ordered Cs0.5Rb0.5C (Pnma) by r2SCAN + SOC -> r2SCAN gap with the coupling 3.81 eV
SrZnOS (Pca21) by r2SCAN + SOC -> r2SCAN gap with the coupling 2.62 eV